DFT results

compound  space group  case  theory  result
monoclinic InGa3P2As2  No. 6  on the lattice of InGa3P2Sb2  r²SCAN  lowest q = 0 optical phonon frequency ν_opt (minus sign if imaginary) 57.12 cm^-1
monoclinic CaY4Se7  No. 8  -  r²SCAN  lowest q = 0 optical phonon frequency ν_opt (minus sign if imaginary) 26.38 cm^-1; mean high-frequency relative permittivity 6.877; n_∞ (orientational average) 2.622
Ti2Ni2Au  P4/mbm  -  SevenNet-l3i5 (machine-learned potential)  lowest q = 0 optical phonon frequency ν_opt (minus sign if imaginary) 43.57 cm^-1
orthorhombic HfNbWAl9  No. 42  -  GGA-PBEsol  lowest q = 0 optical phonon frequency ν_opt (minus sign if imaginary) 102.5 cm^-1
rhombohedral Mg2In3  No. 166  -  HSE  lowest q = 0 optical phonon frequency ν_opt (minus sign if imaginary) 28.11 cm^-1
tetragonal Pb3S2Se  No. 123  -  SevenNet-l3i5 (machine-learned potential)  lowest q = 0 optical phonon frequency ν_opt (minus sign if imaginary) -36.74 cm^-1
Al4HfTiO10  Amm2  -  GGA-PBEsol  lowest q = 0 optical phonon frequency ν_opt (minus sign if imaginary) 125.8 cm^-1
Ta4SnC2P  P-6m2  -  MACE-MPA-0 (machine-learned potential)  lowest q = 0 optical phonon frequency ν_opt (minus sign if imaginary) 60.19 cm^-1
hexagonal ScSeF  No. 194  -  LDA  lowest q = 0 optical phonon frequency ν_opt (minus sign if imaginary) 100.8 cm^-1
triclinic SrB2ZrS3O3  No. 1  -  r²SCAN  lowest q = 0 optical phonon frequency ν_opt (minus sign if imaginary) 83.79 cm^-1; mean high-frequency relative permittivity 4.614; n_∞ (orientational average) 2.148
Sr2Zn3CdO6  C2  -  GGA-PBEsol  lowest q = 0 optical phonon frequency ν_opt (minus sign if imaginary) -36.80 cm^-1
monoclinic Sn5S4Te  No. 12  -  PET-OMAD-S (machine-learned potential)  lowest q = 0 optical phonon frequency ν_opt (minus sign if imaginary) 18.12 cm^-1